Simulation summary

- rhombohedral rubidium protactinium neptunium sulfide Rb3PaNp3S8 (#166): r2SCAN+rVV10 valence-band hole effective mass within the ab plane 12 m0
- SrCa3Hf4O12 (Pm): r2SCAN effective mass of holes in the b direction 1.8 m0, effective mass of holes in the c direction 3.4 m0, m_h* along a 4.1 m0
- tetragonal sodium barium cerium fluoride Na2BaCeF8 (#119): r2SCAN valence-band hole effective mass within the ab plane 4.7 m0, effective mass of holes in the c direction 12 m0
- orthorhombic potassium gallium oxide KGaO2 (#61): r2SCAN effective mass of holes in the b direction 6.7 m0, m_h* along a 12 m0, effective mass of holes in the c direction 12 m0
- orthorhombic barium beryllium chloride BaBeCl4 (#52): r2SCAN+rVV10 m_h* along a 1.6 m0, effective mass of holes in the b direction 4.3 m0, effective mass of holes in the c direction 7.7 m0
- tetragonal barium strontium titanium oxide BaSrTi2O6 (#107): r2SCAN valence-band hole effective mass within the ab plane 1.0 m0, effective mass of holes in the c direction 40 m0
- LiTl3Te2Se6 (C2/m): r2SCAN+rVV10 effective hole mass m_h parallel to [10−1] 0.14 m0, hole mass along an axis tilted 6° from [101] 0.29 m0, effective mass of holes in the b direction 0.30 m0
- rhombohedral Sr2NCl (#166): r2SCAN valence-band hole effective mass within the ab plane 9.4 m0, effective mass of holes in the c direction 33 m0
- orthorhombic sodium neodymium copper sulfide NaNd2CuS4 (#63): r2SCAN m_h* along a 0.49 m0, effective mass of holes in the c direction 1.7 m0, effective mass of holes in the b direction 11 m0